First-principles data

Crystal, Space group, Functional, Result, experiment
ScSbSe₃, P2₁/m, r²SCAN and r²SCAN+rVV10, ε_inf 9.57; lattice contribution to the static dielectric constant 9.48; optical index n 3.09; linear birefringence 0.744; optical reflectivity at photon energies below Eg 0.262; electronic contribution to the polarizability 23.3 Å³ per formula unit, -
K₂CoO₂, P2₁/c, HSE06 hybrid DFT, ε_inf 2.84; optical index n 1.69; linear birefringence 0.114; optical reflectivity at photon energies below Eg 0.065; electronic contribution to the polarizability 8.66 Å³ per formula unit, -
Na₂Cd(PO₄)F, Pnma, HSE06 hybrid DFT, ε_inf 2.50; optical index n 1.58; linear birefringence 0.042; optical reflectivity at photon energies below Eg 0.050; electronic contribution to the polarizability 8.94 Å³ per formula unit, -
caesium tetrachloropalladate(II), P4/mmm, HSE06 hybrid DFT, ε_inf 2.55; optical index n 1.60; linear birefringence 0.110; optical reflectivity at photon energies below Eg 0.053; electronic contribution to the polarizability 20.5 Å³ per formula unit, "Cs2PdCl4 (phase not stated): refractive index 1.56 (at 589 nm, along c)"